We ran r2SCAN on tetragonal SnFCl [P4/nmm, No. 129] and found that its lowest optical phonon at the zone centre (negative if imaginary) is -95.33 cm⁻¹.
When tetragonal ZnVZr₂ [P4/mmm, No. 123] is calculated with MACE-MPA-0 (machine-learned potential), the lowest optical phonon at the zone centre (negative if imaginary) is 79.84 cm⁻¹.
When orthorhombic PdLa₄Si₃ [Pmm2, No. 25] is calculated with r2SCAN, the log moment slope with log volume is 0.03 and the hydrostatic bulk modulus is 63.5 GPa.
We ran r2SCAN on Mg2ZrO4 [C2/m] and found that its rms displacement along one axis at 0 K (Mg) is 0.049 Å, its rms displacement along one axis at 0 K (Zr) is 0.034 Å and its rms displacement along one axis at 0 K (O) is 0.055 Å.